Simulation summary

According to SCAN+rVV10, Zr$_{5}$VAu$_{2}$ (space group P$\bar{4}$m2, #115) (remark: not the ground state) has a total spin moment of 1.85 μB/formula unit.
According to r²SCAN, Mn$_{2}$ZnN (space group Cmcm, #63) has a total spin moment of 0.00 μB/formula unit.